Simulation summary

crystal & space group & functional & result \\
\hline
MoSbBi & #139 & r²SCAN+D3(BJ) & conventional cell volume (Z = 4) 301.3 Å³ \\
IrInO$_{4}$ & #14 & DFT (r2SCAN) & conventional cell volume (Z = 2) 141.0 Å³ \\
Cu$_{3}$PS$_{4}$ & #31 & DFT (r2SCAN) & conventional cell volume 274.2 Å³; number of formula units Z 2 \\
Th$_{4}$Ge$_{3}$ & #220 & DFT (r2SCAN) & conventional cell volume 756.6 Å³; number of formula units Z 4 \\